Computed values

FeBr₄ (space group Cmmm, no. 65) | SCAN+rVV10 | total spin moment: 0.00 μB per formula unit
Cs₂MgPdF₆ (space group I4/mmm, no. 139) | r²SCAN+rVV10 | magnetic moment: 0.00 μB/formula unit
ZnGeN₂ (space group C222, no. 21) | HSE06 | magnetic moment: 0.00 μB per formula unit
BaAsS₃ (space group P2₁/c, no. 14) | r2SCAN | total spin moment per formula unit: 0.00 μB
Eu₂Mn₆Co₈Ga₃ (space group R-3m, no. 166) | PBE+U (remark: another spin order may be lower) | total magnetic moment: 15.50 μB per formula unit
Ti₃VMo (space group P2₁/m, no. 11) | r2SCAN | total magnetic moment per formula unit: 0.00 μB
Co₂Al₅ (space group P6₃/mmc, no. 194) | BEEF-vdW | net magnetisation per formula unit: 0.00 μB
EuAl2Ge (space group Pnma) | r2SCAN | magnetic moment: 0.00 μB per formula unit
Ti₂MnVPt₄ (space group Cmmm, no. 65) | AM05 (remark: doubtful; another spin order may be lower) | magnetic moment per formula unit: 2.68 μB
Mn₇Rh₂AgO₁₂ (space group C2, no. 5) | PBE+U (remark: another spin order may be lower) | net magnetisation per formula unit: 32.01 μB
MnPt₄Ni₃ (space group I4/mmm, no. 139) | TASK (remark: doubtful) | magnetic moment: 7.89 μB/formula unit
Ba3GaO (space group Pm-3m) | r²SCAN+rVV10 | magnetic moment per formula unit: 0.73 μB
L12 Mn3Ir (space group Pm-3m) | r2SCAN | total spin moment: 3.70 μB per formula unit
MoRu₂B₅ (space group P-6m2, no. 187) | r2SCAN | total spin moment per formula unit: 0.00 μB
Zn3S2F2 (space group Cm) | r2SCAN | net moment: 0.00 μB/formula unit
Fe₄N (space group P-43m, no. 215) | PBEsol (remark: another spin order may be lower) | total magnetic moment: 8.28 μB per formula unit
MnFe₅Ni₆ (space group P4/mmm, no. 123) | PBE (remark: another spin order may be lower) | total magnetic moment: 17.99 μB/formula unit
Mn₂Pd₄InPb (space group R-3m, no. 166) | PBEsol (remark: another spin order may be lower) | net magnetic moment: 8.42 μB/formula unit
Ta₇B₈S₈ (space group P3m1, no. 156) | r2SCAN | total spin moment: 0.00 μB/formula unit
Bi2Fe4O9 (space group Pbam) | optB88-vdW (remark: in its own antiferromagnetic order) | total magnetic moment: 0.00 μB/formula unit
MgZn₂BeTe₄ (space group Pm, no. 6) | HSEsol | total magnetic moment: 0.00 μB/formula unit
AgPbI₃ (space group R-3, no. 148) | r²SCAN+rVV10 | total spin moment: 0.00 μB per formula unit
Co₇AuIn₄ (space group P2/m, no. 10) | LDA (remark: another spin order may be lower) | total magnetic moment: 6.74 μB/formula unit
GdSiI (space group P-3m1, no. 164) | r²SCAN+rVV10 | net magnetisation per formula unit: 0.00 μB